Within r2SCAN+DMFT at 600 K with a fixed double counting, paramagnetic, from the conductivity under 0.5 eV, Mn$_{3}$Sn$_{2}$ in Pnma, #62 is found to have a plasma energy of the conductivity under 0.5 eV by DMFT of 3.20 eV.